Simulation summary

Crystal & Space group & Theory & Result \\
\hline
BaCu2Ga & R-3m & TM & unit cell volume (hexagonal axes, 12 atoms) 262.8 Å³ \\
Ba$_4$Pd$_3$P$_5$ & R3 & r2SCAN & unit cell volume (hexagonal axes, 36 atoms) 854.6 Å³ \\